Computed values

Q: What does r2SCAN give for Zr2NiGa3 (Cm)?
A: The interband contribution to ε_2 at 3 eV is 15 and the interband contribution to ε_2 at 5 eV is 12.

Q: What does r2SCAN give for Ti2VRh9 (P4/mmm)?
A: The interband contribution to ε_2 at 3 eV is 26 and the interband contribution to ε_2 at 5 eV is 6.2.

Q: What does r2SCAN give for Au₄Rh (I4/m)?
A: The interband contribution to ε_2 at 0.5 eV is 45, the interband contribution to ε_2 at 0.75 eV is 30, the interband contribution to ε_2 at 1 eV is 22, the interband contribution to ε_2 at 1.25 eV is 22, the interband contribution to ε_2 at 1.5 eV is 38 and the interband contribution to ε_2 at 2 eV is 30.

Q: What does r²SCAN+rVV10 give for SnMgN (C2/m)?
A: The interband contribution to ε_2 at 0.5 eV is 21, the interband contribution to ε_2 at 0.75 eV is 24, the interband contribution to ε_2 at 1 eV is 15, the interband contribution to ε_2 at 1.25 eV is 9.9, the interband contribution to ε_2 at 1.5 eV is 6.6 and the interband contribution to ε_2 at 2 eV is 5.4.

Q: What does r2SCAN give for ThY₃P₄ (Cmmm)?
A: The interband contribution to ε_2 at 0.5 eV is 2.3, the interband contribution to ε_2 at 0.75 eV is 0.68, the interband contribution to ε_2 at 1 eV is 0.24, the interband contribution to ε_2 at 1.25 eV is 0.16, the interband contribution to ε_2 at 1.5 eV is 1.0 and the interband contribution to ε_2 at 2 eV is 6.8.

Q: What does r2SCAN give for AlRu₅Mo₂B₂ (P4/mbm)?
A: The interband contribution to ε_2 at 3 eV is 24 and the interband contribution to ε_2 at 5 eV is 12.

Task: estimate the r2SCAN result for EuNi4B (P6/mmm).
Answer: interband contribution to ε_2 at 3 eV 12 and interband contribution to ε_2 at 5 eV 6.6

Task: estimate the r2SCAN result for Pt₃LaGe₂ (P6₃/mmc).
Answer: interband contribution to ε_2 at 3 eV 12 and interband contribution to ε_2 at 5 eV 8.4

Q: What does r2SCAN give for BeMo₃TaB₃ (Amm2)?
A: The interband contribution to ε_2 at 0.5 eV is 62, the interband contribution to ε_2 at 0.75 eV is 43, the interband contribution to ε_2 at 1 eV is 30, the interband contribution to ε_2 at 1.25 eV is 26, the interband contribution to ε_2 at 1.5 eV is 22 and the interband contribution to ε_2 at 2 eV is 19.

Task: estimate the r²SCAN+rVV10 result for BiMg₅Sb₂ (Immm).
Answer: interband contribution to ε_2 at 0.5 eV 21, interband contribution to ε_2 at 0.75 eV 13, interband contribution to ε_2 at 1 eV 13, interband contribution to ε_2 at 1.25 eV 14, interband contribution to ε_2 at 1.5 eV 17 and interband contribution to ε_2 at 2 eV 15

Task: estimate the r2SCAN result for CuNb₅ (Cmmm).
Answer: interband contribution to ε_2 at 0.5 eV 117, interband contribution to ε_2 at 0.75 eV 76, interband contribution to ε_2 at 1 eV 62, interband contribution to ε_2 at 1.25 eV 45, interband contribution to ε_2 at 1.5 eV 37 and interband contribution to ε_2 at 2 eV 26

Task: estimate the r2SCAN result for ZnZr₂Ge₂ (C2/m).
Answer: interband contribution to ε_2 at 3 eV 16 and interband contribution to ε_2 at 5 eV 13

Task: estimate the r2SCAN result for Sn₂Au₃Ag₄ (C2/m).
Answer: interband contribution to ε_2 at 3 eV 7.3 and interband contribution to ε_2 at 5 eV 4.2

Q: What does r²SCAN+rVV10 give for SrK₈Te₆ (I4̄2m)?
A: The interband contribution to ε_2 at 0.5 eV is 1.1, the interband contribution to ε_2 at 0.75 eV is 0.43, the interband contribution to ε_2 at 1 eV is 0.11, the interband contribution to ε_2 at 1.25 eV is 0.04, the interband contribution to ε_2 at 1.5 eV is 0.02 and the interband contribution to ε_2 at 2 eV is 0.01.

Task: estimate the r2SCAN result for VPdAl2 (P4/mmm).
Answer: interband contribution to ε_2 at 0.5 eV 27, interband contribution to ε_2 at 0.75 eV 28, interband contribution to ε_2 at 1 eV 27, interband contribution to ε_2 at 1.25 eV 34, interband contribution to ε_2 at 1.5 eV 32 and interband contribution to ε_2 at 2 eV 26

Q: What does r²SCAN+rVV10 give for Au₂P₂Se₆ (C2/m)?
A: The interband contribution to ε_2 at 0.5 eV is 30, the interband contribution to ε_2 at 0.75 eV is 9.5, the interband contribution to ε_2 at 1 eV is 3.9, the interband contribution to ε_2 at 1.25 eV is 3.7, the interband contribution to ε_2 at 1.5 eV is 4.9 and the interband contribution to ε_2 at 2 eV is 4.3.

Task: estimate the r2SCAN result for Al₂Zn₂Au₅ (C2/m).
Answer: interband contribution to ε_2 at 0.5 eV 98, interband contribution to ε_2 at 0.75 eV 80, interband contribution to ε_2 at 1 eV 44, interband contribution to ε_2 at 1.25 eV 30, interband contribution to ε_2 at 1.5 eV 21 and interband contribution to ε_2 at 2 eV 18

Q: What does r2SCAN give for Zn₂ScSi₂ (C2/m)?
A: The interband contribution to ε_2 at 3 eV is 19 and the interband contribution to ε_2 at 5 eV is 10.

Q: What does r2SCAN give for Ga₂RhTi₃ (P4/mmm)?
A: The interband contribution to ε_2 at 0.5 eV is 36, the interband contribution to ε_2 at 0.75 eV is 40, the interband contribution to ε_2 at 1 eV is 38, the interband contribution to ε_2 at 1.25 eV is 34, the interband contribution to ε_2 at 1.5 eV is 28 and the interband contribution to ε_2 at 2 eV is 22.

Task: estimate the r2SCAN result for Sn₄Ag₄Ca₃ (Immm).
Answer: interband contribution to ε_2 at 0.5 eV 29, interband contribution to ε_2 at 0.75 eV 19, interband contribution to ε_2 at 1 eV 11, interband contribution to ε_2 at 1.25 eV 12, interband contribution to ε_2 at 1.5 eV 20 and interband contribution to ε_2 at 2 eV 20

Q: What does r2SCAN give for PdZr₂Hf₂ (C2/m)?
A: The interband contribution to ε_2 at 0.5 eV is 106, the interband contribution to ε_2 at 0.75 eV is 60, the interband contribution to ε_2 at 1 eV is 45, the interband contribution to ε_2 at 1.25 eV is 34, the interband contribution to ε_2 at 1.5 eV is 30 and the interband contribution to ε_2 at 2 eV is 19.

Task: estimate the r2SCAN result for NaCl-type InP.
Answer: interband contribution to ε_2 at 3 eV 35 and interband contribution to ε_2 at 5 eV 6.7

Q: What does r2SCAN give for Ba2Au3Zn4Sn (P-4m2)?
A: The interband contribution to ε_2 at 3 eV is 7.1 and the interband contribution to ε_2 at 5 eV is 6.2.

Task: estimate the r2SCAN result for Ag₃MgCa₂ (P6₃/mmc).
Answer: interband contribution to ε_2 at 0.5 eV 126, interband contribution to ε_2 at 0.75 eV 57, interband contribution to ε_2 at 1 eV 29, interband contribution to ε_2 at 1.25 eV 17, interband contribution to ε_2 at 1.5 eV 13 and interband contribution to ε_2 at 2 eV 5.0